* Mo$_{2}$GaC (0001) (P6$_{3}$/mmc) deposited on CaMg$_{2}$Sb$_{2}$ (0001) (P$\bar{3}$m1): r2SCAN+rVV10 shortest distance across the interface 2.70 angstrom, interface dipole potential step ΔV 1.85 eV
* Ir (100) (Fm$\bar{3}$m) deposited on PdS$_{2}$ (001) (Pbca): r2SCAN+rVV10 shortest distance across the interface 2.21 angstrom, interface dipole potential step ΔV 0.957 eV
* Ho (0001) (P6$_{3}$/mmc) deposited on RbNdO$_{2}$ (0001) (R$\bar{3}$m): r2SCAN+rVV10 shortest distance across the interface 4.54 angstrom, interface dipole potential step ΔV 1.54 eV
* NiSi (001) (Pnma) deposited on InSe (0001) (P6$_{3}$/mmc): r2SCAN+rVV10 shortest distance across the interface 2.49 angstrom, interface dipole potential step ΔV 0.01 eV
* Pm-3n Mo3Ga(110) on R-3c RhF3(10-14): r2SCAN+rVV10 shortest distance across the interface 2.04 angstrom, interface dipole potential step ΔV -3.66 eV
* LuS (100) (Fm$\bar{3}$m) deposited on Ca$_{3}$WO$_{6}$ (010) (P2$_{1}$/c): r2SCAN+rVV10 shortest distance across the interface 2.01 angstrom, interface dipole potential step ΔV -0.60 eV
* NbTe$_{2}$ (20$\bar{1}$) (C2/m) deposited on SiC (110) (F$\bar{4}$3m): r2SCAN+rVV10 shortest distance across the interface 2.26 angstrom, interface dipole potential step ΔV -0.05 eV
* Ta$_{2}$C (0001) (P$\bar{3}$m1) deposited on ZnGeAs$_{2}$ (110) (I$\bar{4}$2d): r2SCAN+rVV10 shortest distance across the interface 2.53 angstrom, interface dipole potential step ΔV 0.50 eV
* CoSn (10$\bar{1}$0) (P6/mmm) deposited on Ba$_{2}$ZnN$_{2}$ (001) (I4/mmm): r2SCAN+rVV10 shortest distance across the interface 2.10 angstrom, interface dipole potential step ΔV 2.70 eV
* W (100) (Im$\bar{3}$m) deposited on BaGeO$_{3}$ (001) (P2$_{1}$2$_{1}$2$_{1}$): r2SCAN+rVV10 shortest distance across the interface 1.96 angstrom, interface dipole potential step ΔV 2.81 eV
* Li (100) (Im$\bar{3}$m) deposited on KSnAs (10$\bar{1}$0) (P6$_{3}$mc): r2SCAN+rVV10 shortest distance across the interface 2.55 angstrom, interface dipole potential step ΔV 0.49 eV
* Mg (0001) (P6$_{3}$/mmc) deposited on MgSiN$_{2}$ (100) (Pna2$_{1}$): r2SCAN+rVV10 shortest distance across the interface 2.01 angstrom, interface dipole potential step ΔV 0.0857 eV